Crystal & Space group & Functional & Result \\
\hline
AlB2-type TbB$_2$ & - & BEEF-vdW, with its ensemble's spread & formation enthalpy -0.55 eV per atom \\
orthorhombic MgIrRuCoC & Pmmm & DFT (PBEsol) & bulk elastic modulus 244 GPa \\